Compound  Symmetry  Method  Average nearest-neighbor distance for antimony atoms [Å]
Sb2SSeTe  P21/m  HSE06+D3  2.608